Computed values

With r2SCAN meta-GGA, we obtain for RbRhS2 (P-3m1) a cell volume V of 85.43 Å³ and a number of atoms in the cell of 4.